DFT results

* tetragonal Ru2Si3 (P-4c2): r2SCAN + SOC (remark: The undoped crystal's own electrons and holes change the coefficient by 10 μV/K or more up to 10¹⁸ per cm³ at 600 K and up to 10¹⁹ at 900 K, and the second set's often at heavier doping and lower temperature too. Those values hang on the gap, and on giving electrons and holes the same relaxation time. HSE06 gives these bands a gap of 0.87 eV) undoped conductivity over relaxation time (a, 300 K) 6.3e-05 ×10¹⁸ per Ω m s, undoped conductivity over relaxation time (a, 600 K) 0.026 ×10¹⁸ per Ω m s, undoped conductivity over relaxation time (a, 900 K) 0.27 ×10¹⁸ per Ω m s, undoped conductivity over relaxation time (c, 300 K) 0.00013 ×10¹⁸ per Ω m s, undoped conductivity over relaxation time (c, 600 K) 0.053 ×10¹⁸ per Ω m s, undoped conductivity over relaxation time (c, 900 K) 0.47 ×10¹⁸ per Ω m s
* AgHgSbSe2 (P2_1/m): HSE06 + SOC undoped conductivity over relaxation time (third, 300 K) 0.0011 ×10¹⁸ per Ω m s, undoped conductivity over relaxation time (third, 600 K) 0.094 ×10¹⁸ per Ω m s, undoped conductivity over relaxation time (third, 900 K) 0.52 ×10¹⁸ per Ω m s